{"formula": "ZrP2S6", "sg": "P42/m, no. 84", "xc": "HSE06+D3", "calculated bandgap energy [eV]": 2.6}